[PET-OMAD-S (machine-learned potential)] Pd₅PtGe₃ in Amm2: cell volume V = 267.1 Å³, number of atoms in the cell = 18
[DFT (LDA)] antifluorite K₂O in Fm3̄m: unit cell volume (Z = 4) = 236.4 Å³, volume per atom = 19.70 Å³
[rev-vdW-DF2] alpha-WO₃ in P4/nmm: cell volume = 111.3 Å³, number of formula units Z = 2
[DFT-r2SCAN] CoGe₄ in P3₁21: volume of the unit cell (15 atoms) = 242.2 Å³, volume per atom = 16.15 Å³
[DFT-r2SCAN] AuCu₂Zn in Pmmm: unit cell volume (4 atoms) = 54.16 Å³
[SevenNet-l3i5 (machine-learned potential)] PdNi₆In₅ in Imm2: unit cell volume (Z = 2) = 409.2 Å³
[DFT-PBEsol] HfPdPb in F4̄3m: cell volume = 257.4 Å³, number of atoms in the cell = 12, volume per atom = 21.45 Å³
[MACE-MPA-0 (machine-learned potential)] Cs₂MgI₄ in I4/mmm: unit cell volume = 666.4 Å³, number of atoms in the cell = 14
[AM05] BaRhAl₂ in R3̄m: unit cell volume (hexagonal axes, 12 atoms) = 287.6 Å³
[DFT-r2SCAN] TiMoIr₄Ag₂ in P4̄m2: cell volume (8 atoms) = 119.9 Å³
[rev-vdW-DF2] KAs₄O₆Br in P6/mmm: unit cell volume = 216.7 Å³, number of formula units Z = 1
[DFT-r2SCAN] HfRu₂B₂ in I4/mmm: cell volume (Z = 2) = 120.2 Å³, volume per atom = 12.02 Å³
[r2SCAN+rVV10] ordered K₀.₇₅Na₀.₂₅Ir₂ZnGe₂ in P4mm: unit cell volume = 460.3 Å³, number of atoms in the cell = 24, volume per atom = 19.18 Å³
[DFT-HSE06] Sr₃Al₂O₅F₂ in I4/mmm: unit cell volume = 298.1 Å³, number of formula units Z = 2
[DFT-r2SCAN] Ba₄Sb₆O₁₉ in I23: conventional cell volume = 872.9 Å³, number of atoms in the cell = 58
[r2SCAN+rVV10] C₁₆H₁₈Cl₂O₂Sn in P1̄: unit cell volume (78 atoms) = 827.6 Å³, volume per atom = 10.61 Å³